Calculated properties

Calculations on tetragonal YIrC (P42/mmc) with r²SCAN yield a P(EF) of 6 %.

With r²SCAN, we obtain for monoclinic Mn2TiS4 (Cm) a P(EF) of 96 %.

Calculations on tetragonal Ti2CuSb3 (P-4m2) with r²SCAN yield a P(EF) of 15 %.

Calculations on LaSe2F (Imma) with r²SCAN yield a P(EF) of 0.0 %.